First-principles data

At the r²SCAN level, a (010)-oriented surface of CrB-type yttrium monosilicide (Cmcm) (remark: on (010), next to Si and Y, at a higher saddle than the lowest, with the bond at 1.41 Å) shows a r2SCAN transition-state energy for N2 dissociation of -0.03 eV.